{"formula": "Ga3AlSb2As2", "sg": "Cm", "xc": "SevenNet-0 (machine-learned potential)", "cell volume [Å³]": 425.8, "number of atoms in the cell": 16}
{"formula": "Mo5Ni2", "sg": "C2/m", "xc": "CHGNet 0.3.0 (machine-learned potential)", "remark": "doubtful: it relaxed to a cell whose proportions differ from the given one's by over 8%", "cell volume V [Å³]": 203.1, "number of atoms in the cell": 14, "volume per atom [Å³]": 14.50}
{"formula": "scheelite-type ZrGeO4", "xc": "optB86b-vdW", "unit cell volume (24 atoms) [Å³]": 253.4}
{"formula": "B2 ScRu", "sg": "Pm-3m", "xc": "DFT (PBE)", "volume of the unit cell (Z = 1) [Å³]": 33.18}